First-principles data

We ran PBEsol+D3(BJ) on AlBNAs [P-6m2, No. 187] and found that its unit cell volume is 58.47 Å³ and its number of formula units Z is 1. When CrNiAs$_2$ [Pnnm, No. 58] is calculated with r²SCAN, the unit cell volume is 123.9 Å³ and the number of formula units Z is 2. When WS$_4$ [P1, No. 1] is calculated with r²SCAN+rVV10, the unit cell volume (20 atoms) is 468.2 Å³ and the volume per atom is 23.41 Å³. When ZnSiN2 [P-6m2] is calculated with PBE+D3(BJ), the unit cell volume is 47.14 Å³ and the number of formula units Z is 1. When Be$_3$CH$_2$ [P-62m, No. 189] is calculated with r²SCAN, the unit cell volume is 42.54 Å³ and the number of formula units Z is 1. When CsSnCl$_3$ [Pnma, No. 62] is calculated with GGA-PBEsol, the unit cell volume is 620.8 Å³, the number of formula units Z is 4 and the volume per atom is 31.04 Å³. We ran r²SCAN on Nb$_3$SiN [Cmcm, No. 63] and found that its unit cell volume (Z = 4) is 281.8 Å³. When ScRuPtSn [I-4m2] is calculated with r²SCAN, the unit cell volume is 134.1 Å³, the number of formula units Z is 2 and the volume per atom is 16.76 Å³. We ran r²SCAN+SOC on Zr2InN [P63/mmc] and found that its unit cell volume is 139.8 Å³, its number of formula units Z is 2 and its volume per atom is 17.47 Å³. We ran HSE on K2NaBi [P63/mmc] and found that its unit cell volume (Z = 2) is 318.8 Å³. When Y$_5$ScAl$_4$ [P4/mmm, No. 123] is calculated with PET-MAD-S 1.6 (machine-learned potential), the unit cell volume is 247.1 Å³, the number of atoms in the cell is 10 and the volume per atom is 24.71 Å³. We ran r²SCAN+U+rVV10 on CrTiBr$_6$ [P4$_2$/m, No. 84] and found that its unit cell volume is 479.2 Å³ and its number of atoms in the cell is 16. We ran PET-OMat-S (machine-learned potential) on Cr2Te3 [R-3] and found that its unit cell volume (hexagonal axes, Z = 6) is 760.2 Å³. We ran PET-OMat-S (machine-learned potential) on GaAlAs$_2$ [P3m1, No. 156] and found that its unit cell volume is 94.68 Å³ and its number of formula units Z is 1. When ZnAl$_2$O$_4$ spinel is calculated with revPBE+D3(BJ), the unit cell volume is 529.6 Å³, the number of atoms in the cell is 56 and the volume per atom is 9.457 Å³. We ran r²SCAN on Ba3Ga2Al3 [Cmcm] and found that its unit cell volume (Z = 4) is 959.4 Å³ and its volume per atom is 29.98 Å³.